Computed values

Y₂MnNi₄P₃ in P4̄m2, no. 115 / DFT-r2SCAN / conventional cell volume: 143.5 Å³ / number of formula units Z: 1